Calculated properties

r²SCAN with HSE06 band edges predicts that hydrogen in an interstitial position in TiSi<sub>2</sub>O<sub>6</sub> [C2/c] (optimal growth conditions for forming the defect) (remark: further charges may be stable) has a formation energy with Fermi level at valence band top (charge +1) of -2.41 eV and a formation energy with Fermi level at valence band top (charge -1) of 7.01 eV. r²SCAN+rVV10 with HSE06 band edges gives tetragonal Dy<sub>2</sub>O<sub>2</sub>Te(103) deposited on cubic PbS(110) (remark: 4f levels left out) a valence offset (film less substrate) of 0.138 eV and a conduction offset (film less substrate) of 1.36 eV. r²SCAN+rVV10 gives La<sub>6</sub>CTe<sub>5</sub> [C2/m] an elastic constant (C46) of 19.0 GPa. DFT (r2SCAN) gives the (100) surface of B11 ZrAg [P4/nmm] (ending in ZrAg over ZrAg) an outer atoms move out from slab middle (Zr) of -0.12 Å and an outer atoms move out from slab middle (Ag) of 0.00 Å. DFT (PBEsol) predicts that Al<sub>6</sub>Rh<sub>4</sub>TiTa [I4/mmm] has a volume of 14.1 Å³/atom. DFT (r2SCAN) predicts that La3Ru2Si4 [C2/m] has an electrons per atom (filled shells, Si 3p) of 2.7 and a band centre from the Fermi level (filled shells, Si 3p) of -2.75 eV. DFT (r2SCAN) predicts that Ca<sub>2</sub>SO<sub>6</sub>H<sub>2</sub> [C2/c] has a quadrupole coupling size (H) of 0.295 MHz, a highest NQR line (H) of 0.223 MHz, a field gradient Vzz (S) of -1.03 ×10²¹ V/m², a field gradient's asymmetry (S) of 0.77, a quadrupole coupling size (S) of 1.73 MHz and a highest NQR line (S) of 0.945 MHz. DFT (r2SCAN) gives IrScAs [P-62m] a states at Fermi level with spin-orbit coupling of 0.49 per eV per atom. rVV10 predicts that TeP2O6F2 [P-3] (-0.5% biaxial strain in the (0001) plane) (remark: without LO-TO splitting) has a top optical phonon of 1001 cm-1. DFT (r2SCAN) predicts that trigonal CsTa₃O₆(SeO₃)₂ [P3̄m1] has a nearest neighbours (Se–O) of 1.72 Å, a nearest neighbours (Ta–O) of 1.88 Å and a nearest neighbours (Cs–O) of 3.35 Å. r²SCAN+U gives VCe<sub>3</sub>K<sub>4</sub>O<sub>8</sub> [R-3m] a field gradient Vzz (V) of 0.03 ×10²¹ V/m². DFT (r2SCAN) gives Mo<sub>2</sub>CuO<sub>7</sub> [P2/c] a mean electron mass of 4.20 m_e. DFT (r2SCAN) predicts that NbPd6Au [P4/mmm] has a wavelength (dip in reflectance) of 440 nm and a reflectance (dip in reflectance) of 61 %. r²SCAN+rVV10 predicts that MgErRbBr<sub>6</sub> [P312] has a density of 3.72 g/cm³ and an energy above competing phases of 43 meV/atom. r²SCAN+rVV10 predicts that Mg<sub>2</sub>Ba<sub>2</sub>As<sub>2</sub>O [P6<sub>3</sub>/mmc] has an electron mass (in the ab plane) of 0.29 m_e and an electron mass (along c) of 0.73 m_e. DFT (r2SCAN) gives Hf2TaFe5B2 [P4/mbm] a mean Bader charge (Hf) of 1.62 e, a mean Bader charge (Ta) of 0.89 e, a mean Bader charge (Fe) of -0.51 e and a mean Bader charge (B) of -0.78 e.